r2SCAN meta-GGA gives Ba₃Sn₂Ge₂ (Immm) a unscreened plasma energy of free electrons of 2.80 eV, a least unscreened plasma energy over polarisations of 1.44 eV, a lowest plasmon of 10.57 eV, a sunlight absorbed by an opaque piece of 57 %, a daylight through a 10 nm film of 32 % and a width of hyperbolic range of 0.09 eV.